Simulation summary

r2SCAN run on HgMgSi2P4 (space group I-4, No. 82) finished: 1D u_rms(Mg) at 298 K = 0.107 Å, 1D u_rms(Hg) at 298 K = 0.121 Å, 1D u_rms(Si) at 298 K = 0.082 Å, 1D u_rms(P) at 298 K = 0.088 Å
r2SCAN run on Cu5Pd6S (space group Immm, No. 71) finished: reflectance at 450 nm = 53 %, reflectance at 550 nm = 58 %, reflectance at 633 nm = 59 %, reflectance at 650 nm = 60 %